Simulation summary

DFT (PBEsol) run on CaTl2Bi (space group Fm-3m, cubic) finished: total spin moment per formula unit = 0.00 μB